DFT results

tetragonal Sc2Zr2Ag in I4/mmm | DFT (r2SCAN) | energy above the convex hull: 48 meV per atom | crystal binding energy relative to isolated atoms: 4.54 eV per atom | DOS at E_F: 1.36 per eV per atom | bare linear specific-heat coefficient γ_b: 16.00 mJ/(mol K²) | ρ: 5.71 g cm⁻³
tetragonal Ti2Pt9Zn in P4/mmm | DFT (r2SCAN) | energy above the convex hull: 0.0 meV per atom | crystal binding energy relative to isolated atoms: 5.95 eV per atom | DOS at E_F: 0.54 per eV per atom | bare linear specific-heat coefficient γ_b: 15.4 mJ/(mol K²) | ρ: 17.76 g cm⁻³ | formation energy with SOC: -0.763 eV per atom
orthorhombic Au10Zn2Bi in Fmmm | DFT (r2SCAN) | energy above the convex hull: 68 meV per atom | crystal binding energy relative to isolated atoms: 3.06 eV per atom | DOS at E_F: 0.31 per eV per atom | bare linear specific-heat coefficient γ_b: 9.6 mJ/(mol K²) | ρ: 15.97 g cm⁻³ | formation energy with SOC: -0.018 eV per atom
monoclinic NbIr in P21/m | DFT (r2SCAN) | energy above the convex hull: 0.0 meV per atom | crystal binding energy relative to isolated atoms: 7.37 eV per atom | DOS at E_F: 0.60 per eV per atom | bare linear specific-heat coefficient γ_b: 2.86 mJ/(mol K²) | ρ: 14.73 g cm⁻³ | formation energy with SOC: -0.588 eV per atom [expt.: NbIr (L1_0, P4/mmm): density = 15.2 g/cm³]